crystal	symmetry	method	energy gain of the lowest magnetic state found (collinear or noncollinear) over the trial's own order [meV per magnetic atom]	frozen-geometry noncollinear (NCL) energy gain [meV per magnetic atom]	noncollinear (NCL) energy gain ΔE vs. the lowest collinear (CL) state [meV per magnetic atom]	noncoplanar energy gain ΔE vs. the lowest collinear or coplanar spin arrangement [meV per magnetic atom]	stabilisation of the most favourable collinear or non-collinear magnetic structure with respect to FM [meV per magnetic atom]	magnetisation μ₀M with spins free to rotate [T]
LiCa2Cu4FeO8	P-4m2	r2SCAN+U	0.0	0.0	0.0	0.0	32	0.00